Compound, Symmetry, Method, Result
monoclinic W2N3Cl3, Pm, rev-vdW-DF2, unit cell volume 134.6 Å³; number of formula units Z 1
tetragonal Ir2Co3, I4/mmm, PBEsol, cell volume V (Z = 2) 118.5 Å³
AlGa3F12, Im-3m, PET-MAD-S 1.6 (machine-learned potential), conventional cell volume 411.8 Å³; number of formula units Z 2
tetragonal NiCo2Pt, P4/mmm, r2SCAN, conventional cell volume 48.15 Å³; number of atoms in the cell 4; volume per atom 12.04 Å³
Y3IrCuNiAl3, P-6, r2SCAN, unit cell volume (Z = 1) 170.6 Å³
tetragonal Bi2S2Te, I4/mmm, PBEsol, unit cell volume (Z = 2) 267.9 Å³; volume per atom 26.79 Å³
Zr6Si, P21/m, r2SCAN, cell volume V (Z = 8) 1224 Å³
hexagonal YSH, P63/mmc, PBEsol, unit cell volume (Z = 2) 87.49 Å³
tetragonal SrMgNb2O6, P4/mmm, MACE-MPA-0 (machine-learned potential), unit cell volume (10 atoms) 132.3 Å³
trigonal Re2SSe3, P3m1, PBE+D3(BJ), unit cell volume 110.1 Å³; number of atoms in the cell 6
tetragonal Ruddlesden-Popper Sr3Hf2O7, -, PBE, cell volume 361.0 Å³; number of formula units Z 2
trigonal Na3Li3Sb2, P3m1, RPBE, conventional cell volume 209.6 Å³; number of formula units Z 1; volume per atom 26.20 Å³
orthorhombic LiPr2Ni2, Cmmm, r2SCAN, volume of the unit cell 230.7 Å³; number of formula units Z 2
trigonal SrCd2Bi2, P-3m1, MACE-MPA-0 (machine-learned potential), unit cell volume (Z = 1) 165.7 Å³; volume per atom 33.14 Å³
cubic perovskite CsCaF3, Pm-3m, r2SCAN, conventional cell volume (5 atoms) 92.71 Å³; volume per atom 18.54 Å³
cubic Ca2Ge, -, r2SCAN, volume of the conventional unit cell 370.2 Å³; number of atoms in the cell 12
monoclinic P2Se5, P21/c, PBEsol, unit cell volume (28 atoms) 701.4 Å³
tetragonal Ni2Cu2Sn, I4mm, HSE06, unit cell volume (10 atoms) 131.2 Å³
monoclinic Ga2Se3, C2/m, r2SCAN+D3(BJ), cell volume V 501.4 Å³; number of atoms in the cell 20
SrScRu2Ge2, P4mm, r2SCAN, unit cell volume 127.2 Å³; number of formula units Z 1
monoclinic In5GaAs6, Cm, SevenNet-l3i5+D3(BJ) (machine-learned potential), unit cell volume (Z = 2) 663.0 Å³; volume per atom 27.62 Å³
HgMg3SeTe3, P3m1, r2SCAN, unit cell volume 258.2 Å³; number of formula units Z 1
PtSeS, P3m1, r2SCAN+rVV10, cell volume 59.46 Å³; number of formula units Z 1
tetragonal PbF2, P42/mnm, r2SCAN, unit-cell volume 122.6 Å³; number of atoms in the cell 6